formula	functional	remark	result
amorphous Ge20Te60Se20	r²SCAN with HSE06's shift	a learned potential made the glass; this method failed a lab check: Tauc gap, between like materials	calculated optical band gap (Tauc) 0.811 eV
amorphous Nb74Te26 oxide	r²SCAN with HSE06's shift	a learned potential made the glass	calculated optical band gap (Tauc) 3.837 eV; refractive index at a wavelength of 633 nm 2.155
a-La0.53Ti0.47O1.735	r²SCAN with HSE06's shift	a learned potential made the glass	calculated optical band gap (Tauc) 4.588 eV; refractive index at a wavelength of 633 nm 2.146
(HfO2)0.706(SiO2)0.225(Al2O3)0.07 glass	r²SCAN with HSE06's shift	a learned potential made the glass	calculated optical band gap (Tauc) 5.743 eV; refractive index at a wavelength of 633 nm 1.921